Calculated properties

r2SCAN+rVV10 run on Fr2LiNbSe4 [Fddd] finished: formation energy = -1.31 eV/atom
r²SCAN run on tetragonal Co₂Pt₂Cu₃ [I4mm] finished: formation energy = -0.03 eV/atom
HSE06, corrected for spin-orbit coupling run on Na2Ta4O11 [R-3c] finished: formation energy = -2.83 eV/atom
PET-MAD-S 1.6+D3(BJ) (machine-learned potential) run on trigonal WSSe [P3m1], P3m1 configuration, 20% heteroatomic pairs finished: formation energy = -0.82 eV/atom